Compound	Space group	System	Theory	Remark	Result	experimental value
orthorhombic AgNO$_{2}$	Imm2	conduction electrons	HSE06 + SOC	-	peak thermoelectric power factor per relaxation time at room temperature 15 ×10¹⁰ W/(m K² s); peak thermoelectric power factor per relaxation time at 600 K 32 ×10¹⁰ W/(m K² s); peak thermoelectric power factor per relaxation time at 900 K 46 ×10¹⁰ W/(m K² s)	-
monoclinic Na$_{3}$Ba$_{2}$NpO$_{6}$	C2/m	-	r2SCAN meta-GGA	-	electron density-of-states effective mass 7.1 m_0; conduction band effective density of states N$_{c}$ at room temperature 4.8e+20 cm⁻³; separation between the lowest conduction band and the next one of the same spin 0.01 eV; energy separation to the opposite-spin conduction band minimum 0.48 eV; effective mass of holes 16 m_0; hole density-of-states effective mass 9.8 m_0	-
tetragonal CaMgMo$_{2}$O$_{8}$	I-4m2	-	r2SCAN meta-GGA	-	ΔE$_{hull}$ 102 meV/atom; cohesive energy 5.67 eV per atom; ρ 3.88 g/cc	-
Li2Ba2AsP	Pmmn	(101) surface, slab: large	the study of adsorption in HSE06 (starting from r²SCAN's structures)	-	CO adsorption energy (HSE06) -0.54 eV	-
amorphous 18.3Ta$_{2}$O$_{5}$–36.7TiO$_{2}$–20.1SiO$_{2}$–24.9TeO$_{2}$ (mol%)	-	-	r²SCAN+rVV10	a learned potential made the glass; this method failed its lab check; its conductivities tend to be low	vibrational thermal conductivity at 600 K in the Allen–Feldman model 0.792 W/m·K	-
MgPdTe	F-43m	-	r2SCAN meta-GGA	-	N(E$_{F}$) with SOC 0.04 per eV per atom	-
orthorhombic Zr$_{4}$PtCu$_{3}$	Pmm2	-	r2SCAN meta-GGA	-	DOS(E$_{F}$) 0.73 per eV per atom	-
orthorhombic CaYNi$_{2}$Al$_{4}$	Amm2	-	r2SCAN meta-GGA	-	V/N 18.1 Å3/atom	-
GaAs(110) [F-43m]/KErS$_{2}$(10-14) [R-3m] interface	-	-	r²SCAN+rVV10 with HSE06 band edges	4f levels left out	band offset VBM(film) − VBM(substrate) 1.45 eV; band offset CBM(film) − CBM(substrate) -0.44 eV	-
Sc4InC2Sb	P-6m2	-	r2SCAN meta-GGA	metallic, and in good metals electrons carry most of the heat	Pugh's ratio B/G 1.55; compressional wave velocity 6.03 km s⁻¹; sound velocity v$_{T}$ (shear mode) 3.55 km s⁻¹; average sound velocity 3.94 km s⁻¹; characteristic Debye temperature Θ 445 K; lower limit of lattice thermal conductivity 1.1 W/m·K	-
orthorhombic YPt$_{5}$Si$_{2}$	Immm	-	r2SCAN meta-GGA	-	EFG V$_{zz}$ (Y) 5.86 ×10²¹ V/m²; η of the EFG at Y 0.31; EFG V$_{zz}$ (Si) 3.71 ×10²¹ V/m²; η of the EFG at Si 0.31	-
Mn(HSO4)2·H2O	P21/c	-	r²SCAN+U+rVV10	-	occupation n_2p per O atom 4.9; mean energy of the filled oxygen 2p states measured from the valence band edge -4.40 eV	-
rock-salt GaTe (100) surface	-	outermost layer GaTe, subsurface GaTe	r2SCAN meta-GGA	-	average surface stress (f$_{xx}$ + f$_{yy}$)/2 (positive in tension) 2.3 N/m	-
tetragonal ordered Cd$_{0.5}$Zn$_{0.5}$S	P-4m2	conduction electrons	r²SCAN + SOC	-	Seebeck coefficient S at T = 900 K and doping concentration 1e+18 cm⁻³ -420 uV/K; Seebeck coefficient S at T = 900 K and doping concentration 1e+19 cm⁻³ -229 uV/K; Seebeck coefficient S at T = 900 K and doping concentration 1e+20 cm⁻³ -83 uV/K	-
ScInGaAl3P6	P3	-	GFN1-xTB (tight binding)	-	G$_{H}$ 25.47 GPa; E$_{Hill}$ 67.80 GPa; largest normal-mode wavenumber at the simulation cell's Brillouin-zone center 420.5 cm-1; Poisson's ratio ν$_{H}$ in the Hill approximation 0.331; v$_{L}$ (polycrystal) 5.669 km s⁻¹; transverse acoustic velocity v$_{T}$ in polycrystalline form 2.849 km s⁻¹	-
rhombohedral Sb1 Si1 Te3	R3̄	(0001) surface plane	r²SCAN+D4	-	specific surface energy 0.12 J/m^2	-
As_Ge or As_Si at the Si$_{0.5}$Ge$_{0.5}$/Ge(001) heterointerface	-	0.78·10¹⁴ at./cm²	r2SCAN meta-GGA	the alloy is an ordered stand-in	impurity energy at the interface relative to the Ge interior -0.10 eV; impurity segregation energy (interface minus bulk Si$_{0.5}$Ge$_{0.5}$) 0.07 eV	-
hexagonal Y$_{3}$C$_{2}$Sb	P6$_{3}$/mmc	-	r2SCAN meta-GGA	-	EFG V$_{zz}$ (C) -0.15 ×10²¹ V/m²; η of the EFG at C 0.00; EFG V$_{zz}$ (Sb) -45.0 ×10²¹ V/m²; η of the EFG at Sb 0.00; Sb quadrupolar coupling magnitude 591 MHz; highest Sb NQR frequency 177 MHz	-
Na2ScMoO4	P2/m	-	r²SCAN+U	-	ΔE to next VB (same spin) 0.04 eV	-
amorphous Be0.6La0.4O1.2 on 4H-SiC	-	-	r²SCAN with hybrid band edges	a learned potential made the glass; this method failed a lab check: barrier for electrons	band offset CBM(insulator) − CBM(semiconductor) 1.025 eV	-
monoclinic Cs$_{2}$NaNiPd$_{2}$RhTe$_{6}$	C2/m	temperature: 300, bands: hse06, carriers: holes, doping: 19	AMSET without the carriers' screening of phonons (r²SCAN's bands fitted to HSE06's, with spin-orbit coupling)	-	AMSET thermopower at room temperature for 10¹⁹ cm⁻³ hole doping 428 uV/K; maximum p-type power factor at room temperature from AMSET 16.8 μW/(cm K²); doping-optimised p-type AMSET power factor along the most favourable axis at room temperature 25.7 μW/(cm K²); p-type power factor anisotropy at room temperature (AMSET, best-axis peak over worst-axis value at the same doping) 2.1; figure of merit zT at room temperature and optimal hole doping, using an assumed value of κ$_{l}$ 0.40	-
thortveitite-type Mg$_{2}$P$_{2}$O$_{7}$	-	Cu$_\text{Mg}$	r²SCAN with HSE06 band edges	-	(0/−) defect level above the top of the valence band 4.08 eV; (0/−) defect level below the bottom of the conduction band 3.42 eV	-
Li2CrZrS4	P2/m	-	r2SCAN meta-GGA	-	net magnetization 0.30 T; Fermi-level spin polarization 50 %	-
tetragonal La$_{2}$Rh$_{5}$P$_{2}$	P4/mmm	-	r2SCAN meta-GGA	-	PDOS(E$_{F}$) of lanthanum 5d orbitals per eV per atom of La 0.19; PDOS(E$_{F}$) of lanthanum 4f orbitals per eV per atom of La 0.029; PDOS(E$_{F}$) of rhodium 4d orbitals per eV per atom of Rh 0.21; PDOS(E$_{F}$) of phosphorus 3p orbitals per eV per atom of P 0.14	-
orthorhombic RbZn$_{2}$AsH$_{2}$	Cmcm	-	HSE06 hybrid DFT	-	theoretical direct band gap 2.81 eV; theoretical band gap including spin-orbit coupling 2.60 eV	-
tetragonal Ca$_{3}$Y$_{5}$	P4/mmm	-	r2SCAN meta-GGA	-	bulk modulus B$_{0}$ 28 GPa	-
hexagonal GdZnGa (10-12) surface	P6$_{3}$/mmc	outermost layer ZnGa, subsurface 2 Gd	r2SCAN meta-GGA	-	local moment on the gadolinium atoms nearest the surface 7.15 Bohr magnetons	-
orthorhombic MgAuGa	Pnma	-	r2SCAN meta-GGA	-	hyperbolic bandwidth 0.00 eV; chroma C* 5; L* 80; a* 2; color coordinate b* -4; smallest principal value of ħω_p 5.60 eV	-
hexagonal In$_{7}$Ga$_{4}$	P-6m2	-	r2SCAN meta-GGA	-	formation enthalpy 0.06 eV per atom	-
cubic V$_{6}$RhCu (111) surface	Pm-3	-	r2SCAN meta-GGA	-	work function 4.02 eV	-
cubic CoO	F-43m	uudd state	DFT-LDA	-	average DOS within approximately ±0.4 eV of the Fermi level 1.196 states/eV per atom; maximum local spin moment 1.407 Bohr magnetons; energy referenced to the solution from a parallel initial spin alignment 1.157 meV per Co atom	CoO (Fm-3m): ordered moment 3.8 μB (for Co, bulk)
tetragonal La$_{4}$InGe$_{2}$	I-42d	-	r2SCAN meta-GGA	-	In quadrupolar coupling magnitude 54.1 MHz; highest In NQR frequency 9.02 MHz; EFG V$_{zz}$ (Ge) -3.51 ×10²¹ V/m²; η of the EFG at Ge 0.57; Ge quadrupolar coupling magnitude 16.7 MHz; highest Ge NQR frequency 2.70 MHz	-